Simulation summary

* PtSi64 in R-3m: r²SCAN elastic tensor component C11 196 GPa, elastic tensor component C12 54.8 GPa, elastic tensor component C13 42.6 GPa, elastic tensor component C33 202 GPa, elastic tensor component C44 59.3 GPa, elastic tensor component C14 -11.6 GPa
* Ca5Mg3 in P4/mmm: r²SCAN elastic tensor component C11 35.3 GPa, elastic tensor component C12 15.5 GPa, elastic tensor component C13 20.3 GPa, elastic tensor component C33 29.2 GPa, elastic tensor component C44 24.4 GPa, elastic tensor component C66 21.7 GPa
* Y6CuTe5 in C2/m: r²SCAN+rVV10 elastic tensor component C44 47.7 GPa, elastic tensor component C55 48.2 GPa, elastic tensor component C66 36.7 GPa, elastic tensor component C15 -14.4 GPa, elastic tensor component C25 15.2 GPa, elastic tensor component C35 0.3 GPa
* BaSrGeO4 in P212121: r²SCAN elastic tensor component C44 39.0 GPa, elastic tensor component C55 47.6 GPa, elastic tensor component C66 33.1 GPa
* Y2Ir2Si2C in C2/m: r²SCAN elastic tensor component C44 114 GPa, elastic tensor component C55 76.1 GPa, elastic tensor component C66 79.5 GPa, elastic tensor component C15 8.2 GPa, elastic tensor component C25 2.8 GPa, elastic tensor component C35 -1.5 GPa
* La3FeO6 in Cmc21: r²SCAN+U and HSE06 elastic tensor component C11 190 GPa, elastic tensor component C12 75.4 GPa, elastic tensor component C13 88.1 GPa, elastic tensor component C22 190 GPa, elastic tensor component C23 89.2 GPa, elastic tensor component C33 232 GPa
* Ca2Os3B5 in C2: r²SCAN elastic tensor component C11 239 GPa, elastic tensor component C12 73.2 GPa, elastic tensor component C13 103 GPa, elastic tensor component C22 373 GPa, elastic tensor component C23 116 GPa, elastic tensor component C33 349 GPa
* C16H18Cu3N2O18P4 in P-1: r²SCAN+rVV10 elastic tensor component C24 -7.6 GPa, elastic tensor component C25 -8.8 GPa, elastic tensor component C26 33.7 GPa, elastic tensor component C34 5.8 GPa, elastic tensor component C35 -20.3 GPa, elastic tensor component C36 3.3 GPa
* Sc3CoRu2 in Cmmm: r²SCAN elastic tensor component C11 208 GPa, elastic tensor component C12 110 GPa, elastic tensor component C13 75.5 GPa, elastic tensor component C22 206 GPa, elastic tensor component C23 71.4 GPa, elastic tensor component C33 243 GPa
* Hf4TiRh3 in Pmmm: r²SCAN elastic tensor component C44 75.9 GPa, elastic tensor component C55 56.1 GPa, elastic tensor component C66 54.2 GPa
* Mg2Ir2Sn in Immm: r²SCAN elastic tensor component C11 260 GPa, elastic tensor component C12 128 GPa, elastic tensor component C13 78.5 GPa, elastic tensor component C22 318 GPa, elastic tensor component C23 57.3 GPa, elastic tensor component C33 114 GPa
* Mg8PdAu2 in C2/m: r²SCAN elastic tensor component C44 40.5 GPa, elastic tensor component C55 17.4 GPa, elastic tensor component C66 27.1 GPa, elastic tensor component C15 -6.8 GPa, elastic tensor component C25 -0.2 GPa, elastic tensor component C35 4.1 GPa